Calculated properties

MgV2SiO8 (space group I-42d), element: V by harmonic phonons in HSE06 (as a correction to r²SCAN's) => wavenumber of the lowest-lying q = 0 optical phonon at the HSE06 level (negative for an unstable mode) -12 cm-1, HSE06 hybrid-functional frequency of the top Gamma-point mode excluding the LO shift 1130 cm-1, wavenumber of the softest cell-doubling phonon with the HSE06 hybrid functional (negative when imaginary) -22 cm-1, HSE06 most negative phonon frequency (0 if no imaginary modes) -22 cm-1, highest phonon wavenumber from the HSE06 hybrid functional 1148 cm-1